Simulation summary

crystal	symmetry	functional	result
SnMg₂SiO₆	R3	r²SCAN	unit-cell volume (hexagonal axes, 30 atoms) 298.0 Å³; volume per atom 9.933 Å³
PtZrSi₂	Pmn2₁	MACE-MPA-0 (machine-learned potential)	unit cell volume 125.8 Å³; number of formula units Z 2
TaTe	P6̄m2	r²SCAN	unit cell volume (2 atoms) 42.80 Å³
LaTh4N5	I4/m	r²SCAN+rVV10	cell volume (Z = 2) 346.8 Å³; volume per atom 17.34 Å³
CsMnBr3	P63/mmc	r²SCAN+U+rVV10	cell volume V (Z = 2) 319.3 Å³
rock-salt SnS	Fm3̄m	PBE	volume of the conventional unit cell (Z = 4) 199.5 Å³
Ti₂SnBa₃O₉	P4/mmm	MACE-MPA-0 (machine-learned potential)	volume of the unit cell 203.9 Å³; number of formula units Z 1; volume per atom 13.59 Å³
HfSnSi2O8	P2	MACE-MPA-0+D3(BJ) (machine-learned potential)	unit-cell volume (12 atoms) 132.8 Å³
GaBiIn2S6	Cm	rVV10	unit cell volume (Z = 2) 496.4 Å³
6H-ZnS	P63mc	MACE-MPA-0 (machine-learned potential)	unit-cell volume 242.7 Å³; number of formula units Z 6; volume per atom 20.23 Å³
La2HfZrN2O4	C2	r²SCAN	unit cell volume 280.9 Å³; number of formula units Z 2; volume per atom 14.04 Å³
CrV₄S₄	I4/m	optPBE-vdW	unit cell volume (Z = 2) 254.1 Å³